According to MS-B86bl, an ultrathin sheet of Hf2SnS5Se has an E_vac − E_CBM of 5.26 eV.
At the r2SCAN+U level, the (10-14) facet of rhombohedral VSiF6 in R-3 (terminated by F over F and VSiF2, from the bulk band edges) shows an E_vac − E_CBM of 2.12 eV.
At the HSE level, the (100) facet of monoclinic PSe in P21/c (terminated by Se over 2 P, from the bulk band edges) shows an E_vac − E_CBM of 3.32 eV.
According to HSE, the (110) facet of monoclinic NbS2Cl2 in C2/m (terminated by Cl over S, from the bulk band edges) has an E_vac − E_CBM of 4.26 eV.
According to r²SCAN, the (001) surface of Ca3SiO in Pnma (ending in 2 Ca over Ca, from the bulk band edges) (remark: The ionisation energy lies outside the usual range, so it may be wrong) has an E_vac − E_CBM of 1.39 eV.
At the vdW-DF3-opt2 level, an ultrathin sheet of trigonal Zr2TiSe6 in P-31m (thickness 1 layer) shows an E_vac − E_CBM of 5.46 eV.
At the r²SCAN level, the (210) facet of cubic Sr3NF3 in Pm-3m (terminated by Sr2NF over SrF2, from the bulk band edges) shows an E_vac − E_CBM of 0.81 eV.
According to r²SCAN, the (10-1) facet of monoclinic Ba2In2O5 (barium indate) in C2/c (terminated by Ba2O2 over In2O3, from the bulk band edges) has an E_vac − E_CBM of 2.13 eV.
At the BEEF-vdW level, the (010) facet of σ-nickel pyrophosphate (4.9 Å thick film) (remark: not the ground state) shows an E_vac − E_CBM of 6.37 eV.
At the r²SCAN level, the (110) facet of omeiite (OsAs2) in Pnnm (terminated by As over As and 2 Os, from the bulk band edges) shows an E_vac − E_CBM of 4.66 eV.
According to HSE, the (30-1) facet of monoclinic Fe2InO4 in P2/c (terminated by O (out of InO2) over Fe, O (out of InO2), Fe, O, InO (out of InO2), O, Fe, O, InO (out of InO2) and O, from the bulk band edges) has an E_vac − E_CBM of 3.59 eV.
According to SG4, the (11-20) facet of rhombohedral KAcSeTe in R3m (7.0 Å thick film) has an E_vac − E_CBM of 2.39 eV.
According to r²SCAN, the (121) facet of orthorhombic YScS3 in Pnma (terminated by S over 2 S, from the bulk band edges) has an E_vac − E_CBM of 4.04 eV.
At the r²SCAN level, the (010) facet of 2-manganese tetraphosphide (terminated by P over P and Mn, from the bulk band edges) shows an E_vac − E_CBM of 4.78 eV.
At the LDA+U level, the (11-20) surface of LiNbO3-type MgTiO3 in R3c (10.1 Å film) shows an E_vac − E_CBM of 3.87 eV.
According to r2SCAN+rVV10, the (100) surface of Na2SrCoO4 in I-4 (5.7 Å film) has an E_vac − E_CBM of 3.78 eV.
According to HSE, the (110) facet of monoclinic Cu2In2Se3S in C2 (terminated by Cu over Se, from the bulk band edges) has an E_vac − E_CBM of 4.84 eV.
At the r²SCAN level, the (11-1) facet of monoclinic GeSi2S6 in C2/c (terminated by S over S and SiS, from the bulk band edges) shows an E_vac − E_CBM of 4.23 eV.
At the HSE level, the (100) facet of monoclinic CsGaSe2 in C2/c (10.5 Å thick film) shows an E_vac − E_CBM of 2.36 eV.
At the HSE level, the (110) facet of orthorhombic SnGeO4 in Cmmm (terminated by O over Ge, from the bulk band edges) shows an E_vac − E_CBM of 5.97 eV.
According to DFT-LDA, an ultrathin sheet of monoclinic PbSnS2 in P21/c (3-layer) has an E_vac − E_CBM of 3.59 eV.
At the r²SCAN level, the (0001) facet of hexagonal YH3O3 (3.5 Å thick film) shows an E_vac − E_CBM of 0.96 eV.
At the r2SCAN+rVV10 level, the (150) facet of orthorhombic SnS (tin monosulfide) in Cmc21 (terminated by S over Sn and S, from the bulk band edges) shows an E_vac − E_CBM of 4.11 eV. Experimentally, SnS (Pnma) has a surface electron affinity of 3.65 eV (single crystal, 300 K, XPS and IPES).
At the HSE level, the (100) surface of KCuO2 in Cmcm (11.2 Å film) shows an E_vac − E_CBM of 2.69 eV.